Calculated properties

compound  symmetry  functional  result
cubic RuAgGaAl  F$\bar{4}$3m  r²SCAN  cell volume 232.6 Å³; number of formula units Z 4
orthorhombic CsFePuSe$_{3}$  Cmcm  r2SCAN+rVV10  cell volume 725.3 Å³; number of atoms in the cell 24
tetragonal Ba$_{5}$Au$_{2}$O$_{8}$  I4/mmm  r²SCAN  cell volume 526.0 Å³; number of formula units Z 2
triclinic Cu$_{8}$Ti$_{15}$SnO$_{40}$  P1  HSE  cell volume 681.0 Å³; number of atoms in the cell 64
monoclinic Ag$_{4}$GaAl$_{8}$  Pm  r²SCAN  cell volume 220.6 Å³; number of formula units Z 1
triclinic Ag$_{2}$AuIn$_{2}$Sb$_{2}$  P$\bar{1}$  r²SCAN  cell volume (7 atoms) 170.8 Å³; volume per atom 24.40 Å³
Pb4MgS3Se2  I4mm  GGA-PBEsol  cell volume (Z = 2) 508.2 Å³
orthorhombic Ti$_{4}$Si$_{3}$Ge  Pmmm  GGA-PBE  cell volume 120.0 Å³; number of formula units Z 1
GaInO3  Cm  GGA-PBEsol  cell volume (Z = 4) 239.6 Å³; volume per atom 11.98 Å³
GaAlPSb  R3m  rev-vdW-DF2  cell volume (hexagonal axes) 301.2 Å³; number of formula units Z 3; volume per atom 25.10 Å³
orthorhombic Rb$_{9}$V$_{2}$P$_{4}$F$_{5}$  Cmme  r²SCAN  cell volume (80 atoms) 2268 Å³
cubic NaAg$_{2}$  Fd$\bar{3}$m  r²SCAN  cell volume (24 atoms) 495.6 Å³
triclinic AgGaSiO$_{5}$  P1  r²SCAN  cell volume 781.9 Å³; number of atoms in the cell 48; volume per atom 16.29 Å³
orthorhombic manganese phosphide  Pnma  CHGNet 0.3.0 (machine-learned potential)  cell volume (Z = 4) 95.18 Å³
orthorhombic RuCu$_{2}$  Cmcm  LDA  cell volume (Z = 4) 142.5 Å³
tetragonal In$_{2}$S$_{2}$Te  I4$_{1}$md  HSE  cell volume 653.5 Å³; number of atoms in the cell 20; volume per atom 32.67 Å³